A15 vanadium-gallium (V3Ga)
functional: PBEsol+DMFT
electronic specific-heat coefficient γ: 30.640 mJ/(mol K²)
measured: Sommerfeld coefficient = 96 mJ/(mol K²) (A15)